Bi12GeO20 [I23], on the r2SCAN structure by r2SCAN with independent particles and G0W0's gap, where absorption reaches 1 per μm (remark: by direct transitions alone, 0.35 eV above the indirect gap) => calculated optical gap 4.18 eV [experiment: band gap 3.2 eV (single crystal)]
HgIn2S4 [Fd-3m], on the r2SCAN structure by G0W0 and the Wannier-Mott model, for the lowest exciton, which may be dark or indirect (remark: estimated for the indirect exciton, with the direct one at 1.72 eV, and with the binding by the Wannier–Mott model) => calculated optical gap 1.47 eV [experiment: band gap 2.0 eV (spinel, 300 K, direct, optical)]